{"compound": "Tl3PuS3", "space_group": "P21/m", "method": "r2SCAN+rVV10", "nearest-neighbour Pu–S distance [Å]": 2.76, "nearest-neighbour Tl–S distance [Å]": 2.92}
{"compound": "orthorhombic AuGa6Ru5", "space_group": "Immm", "method": "r2SCAN meta-GGA", "average Bader volume per Ru atom [Å^3]": 16.4, "average Bader volume per Au atom [Å^3]": 18.3, "average Bader volume per Ga atom [Å^3]": 10.9}